Simulation summary

Ba2GaNbO6 [Fm-3m], +3% biaxial strain in the (111) plane, other dimensions held | HSE06+BSE | exciton binding energy (lowest direct state): 0.766 eV | n$_{BSE}$(589 nm): 2.302
orthorhombic BaAg$_2$ZnAl [Imm2] | r2SCAN meta-GGA | R(450 nm): 64 % | R(550 nm): 65 % | R(633 nm): 70 % | R(650 nm): 70 %